According to r²SCAN+U, Fe7LaO12 (#204) has a net magnetic moment per f.u. of 0.00 μB.
At the HSE level, ScGd3S (#221) (remark: another spin order may be lower) shows a net magnetic moment per f.u. of 24.76 μB.
According to GGA-PBE, B-type yttrium oxide has a net magnetic moment per f.u. of 0.00 μB.
At the PBE+U level, FeMgNaF6 (#163) shows a net magnetic moment per f.u. of 0.00 μB.
According to PBE0-1/3, 1T-NiLi2O2 (remark: other calculations of this phase find no net moment) has a net magnetic moment per f.u. of 2.0 μB.
According to r²SCAN, GaLaTe2 (#26) has a net magnetic moment per f.u. of 0.00 μB.
According to r²SCAN+rVV10, ZnGe2P2 (#22) has a net magnetic moment per f.u. of 0.00 μB.
According to r²SCAN+rVV10, Ga2CuAsTe2 (#119) has a net magnetic moment per f.u. of 0.00 μB.
At the r²SCAN level, InCd8Au2La (#141) shows a net magnetic moment per f.u. of 0.00 μB.
According to PBE+U, CrMoCa2O6 (#123) has a net magnetic moment per f.u. of 0.00 μB.
According to r²SCAN-L, Ni6CoW (#123) (remark: another spin order may be lower) has a net magnetic moment per f.u. of 2.98 μB.
According to rVV10, Zr2VSe5S (#8) (remark: another spin order may be lower) has a net magnetic moment per f.u. of 1.10 μB.
According to r²SCAN, Rb2NaCrS4 (Fddd) has a net magnetic moment per f.u. of 0.00 μB.
According to GGA-PBE, NbRuSr2O6 (#123) has a net magnetic moment per f.u. of 1.18 μB.
According to r²SCAN+rVV10, ilmenite silver antimonate (#148) has a net magnetic moment per f.u. of 0.00 μB.
According to r²SCAN+U+rVV10, FeHgI4 (#23) has a net magnetic moment per f.u. of 0.00 μB.
According to r²SCAN, B1 magnesium sulfide has a net magnetic moment per f.u. of 0.00 μB.
At the GGA-PBE level, gamma′-Fe4C (#221) shows a net magnetic moment per f.u. of 8.09 μB.
At the PBEsol+SOC level, Ga2Ti6C (#225) shows a net magnetic moment per f.u. of 1.98 μB.
According to r²SCAN, AlW2Sc2C2N (#166) has a net magnetic moment per f.u. of 0.00 μB.
According to r²SCAN+U, KNiGa2(PO4)3·2H2O (C2/c) has a net magnetic moment per f.u. of 2.0 μB.
According to GGA-PBEsol, Mn5Ta (#65) (remark: another spin order may be lower) has a net magnetic moment per f.u. of 3.85 μB.
According to AM05, Ni2CuO4 (#227) has a net magnetic moment per f.u. of 0.00 μB.
According to GGA-PBEsol, RhIrMn3Se8 (#8) (remark: not the ground state) has a net magnetic moment per f.u. of 10.94 μB.
According to r²SCAN, chalcopyrite copper aluminum disulfide (#122) has a net magnetic moment per f.u. of 0.00 μB.
At the r²SCAN level, Y2CoSn3 (Cm) shows a net magnetic moment per f.u. of 0.00 μB.
At the DFT-LDA level, Ta10CoIr (C2/m) shows a net magnetic moment per f.u. of 0.45 μB.
At the r²SCAN level, CdSe3I2 (P-1) shows a net magnetic moment per f.u. of 0.00 μB.
According to r²SCAN, In3Na (#62) has a net magnetic moment per f.u. of 0.00 μB.
At the r²SCAN level, LaCsTe2 (#166) shows a net magnetic moment per f.u. of 0.00 μB.
According to GGA-PBE, Bi4Pd4Zr3 (#8) has a net magnetic moment per f.u. of 0.00 μB.
At the r²SCAN+rVV10 level, BiNiTi (#216) shows a net magnetic moment per f.u. of 0.00 μB.